First-principles data

Cu<sub>3</sub>In<sub>2</sub>GaSe<sub>6</sub> in #5, point defect Ni<sub>Cu</sub>, Wyckoff site 4c, atomic coordinates 0.17, 0.5, 0.33 | r²SCAN with HSE06 band edges | (+/0) donor level above the valence band: 0.66 eV | (+/0) donor level below the conduction band: 0.29 eV
monoclinic ZrO<sub>2</sub> in #14, point defect C<sub>O</sub>, atomic position 4e: 0.43, 0.17, 0.66 | HSE (remark: further charges may be stable) | (+/0) donor level above the valence band: 3.19 eV | (+/0) donor level below the conduction band: 2.07 eV | (0/-) acceptor level above the valence band: 3.23 eV | (0/-) acceptor level below the conduction band: 2.03 eV | (-/2-) double acceptor level above the valence band: 3.34 eV | (-/2-) double acceptor level below the conduction band: 1.92 eV
4H-SiC, manganese on the carbon site, Wyck. 2a, frac. coords. 0 0 0.19 | HSE | (2+/+) double donor level above the valence band: 1.47 eV | (2+/+) double donor level below the conduction band: 1.67 eV | (+/0) donor level above the valence band: 2.09 eV | (+/0) donor level below the conduction band: 1.05 eV | (0/-) acceptor level above the valence band: 2.75 eV | (0/-) acceptor level below the conduction band: 0.39 eV
alpha-quartz GeO2 in P3121, interstitial Ge | r²SCAN with HSE06 band edges (remark: further charges may be stable) | (2+/0) transition level above the valence band: 3.77 eV | (2+/0) transition level below the conduction band: 1.70 eV
Ga<sub>2</sub>Te<sub>3</sub> in #9, point defect Va<sub>Ga</sub>, site at 0 0.09 0, multiplicity 4, Wyckoff letter a | HSE (remark: further charges may be stable) | (-/3-) transition level above the valence band: 1.07 eV | (-/3-) transition level below the conduction band: 0.28 eV
BaY<sub>2</sub>O<sub>4</sub> in #62, point defect Ba<sub>i</sub> | HSE (remark: further charges may be stable) | (2+/+) double donor level above the valence band: 4.45 eV | (2+/+) double donor level below the conduction band: 0.40 eV
GaAl<sub>3</sub>N<sub>4</sub> in #8, point defect Si<sub>Al</sub>, site at 0.5 0 0.5, multiplicity 2, Wyckoff letter a | r²SCAN with HSE06 band edges | (+/0) donor level above the valence band: 4.84 eV | (+/0) donor level below the conduction band: 0.05 eV
Sr<sub>3</sub>P<sub>14</sub> in #14, point defect Ge<sub>P</sub>, atomic position 4e: 0.38, 0.71, 0.73 | HSE | (+/-) transition level above the valence band: 0.89 eV | (+/-) transition level below the conduction band: 1.65 eV
amorphous Si3N4, interstitial B, mean over sites | HSE (remark: this method failed its lab check in oxides; a learned potential made the glass) | (3+/2+) triple donor level above the valence band: 1.18 eV | (3+/2+) triple donor level below the conduction band: 3.03 eV | (2+/+) double donor level above the valence band: 0.50 eV | (2+/+) double donor level below the conduction band: 3.71 eV | (3+/+) transition level above the valence band: 0.84 eV | (3+/+) transition level below the conduction band: 3.37 eV
Sr<sub>6</sub>TiO<sub>8</sub> in #225, point defect O<sub>i</sub> | HSE | (+/0) donor level above the valence band: 0.75 eV | (+/0) donor level below the conduction band: 4.00 eV | (0/-) acceptor level above the valence band: 2.72 eV | (0/-) acceptor level below the conduction band: 2.03 eV | (-/2-) double acceptor level above the valence band: 2.77 eV | (-/2-) double acceptor level below the conduction band: 1.98 eV
sinnerite (Cu<sub>6</sub>As<sub>4</sub>S<sub>9</sub>), point defect Mg<sub>Cu</sub>, site at 0.85 0.94 0.61, multiplicity 1, Wyckoff letter a | r²SCAN with HSE06 band edges (remark: further charges may be stable) | (+/-) transition level above the valence band: 0.58 eV | (+/-) transition level below the conduction band: 0.53 eV
beta-NaFeO2-type MgSnN<sub>2</sub>, point defect N<sub>Sn</sub> | HSE | (+/0) donor level above the valence band: 1.84 eV | (+/0) donor level below the conduction band: 0.43 eV